| Formula | Symmetry | Method | Remark | Result |
|---|---|---|---|---|
| KVO3 | Pbcm | PBE+U | - | volume of the unit cell (20 atoms) 339.4 Å³ |
| S3 Sb1 Tl3 | R3m | r2SCAN+rVV10 | - | unit cell volume (hexagonal axes, 21 atoms) 586.1 Å³; volume per atom 27.91 Å³ |
| CoI<sub>2</sub> (cobalt iodide) | P-3m1 | r2SCAN+rVV10 | doubtful | volume of the unit cell 88.50 Å³; number of formula units Z 1 |
| Ru3Ge | P63/mmc | PET-OMAD-S (machine-learned potential) | - | volume of the unit cell 108.0 Å³; number of formula units Z 2 |
| Br1 Cd1 H1 Se1 | C2/m | r2SCAN+rVV10 | - | conventional cell volume (16 atoms) 417.1 Å³ |
| Cu2 O2 Rb1 | Cmcm | r2SCAN meta-GGA | - | cell volume V (20 atoms) 306.6 Å³ |
| Ba1 Ni4 S4 | Cmmm | r2SCAN meta-GGA | - | volume of the conventional unit cell (Z = 2) 353.0 Å³ |
| Ag3 Y7 | P6<sub>3</sub>mc | r2SCAN meta-GGA | - | volume of the unit cell (Z = 2) 575.6 Å³; volume per atom 28.78 Å³ |